{"compound": "Pt4Au2Se3S3", "space_group": "P3m1, trigonal", "method": "HSE03", "conventional cell volume (12 atoms) [Å³]": 232.2, "volume per atom [Å³]": 19.35}